At the PBEsol+DMFT level, Sr<sub>2</sub>CuPd<sub>3</sub>P<sub>4</sub> (P-4m2) shows an electronic heat capacity coefficient γ of 9.66 mJ/(mol K²).
At the PBEsol+DMFT level, Ru2CoAl3 (P4/mmm) shows an electronic heat capacity coefficient γ of 11.550 mJ/(mol K²).
According to PBEsol+DMFT, HfVMo<sub>2</sub>N<sub>2</sub> (Amm2) has an electronic heat capacity coefficient γ of 12.162 mJ/(mol K²).
According to PBEsol+DMFT, MnFe2Co (I4/mmm) has an electronic heat capacity coefficient γ of 36.912 mJ/(mol K²).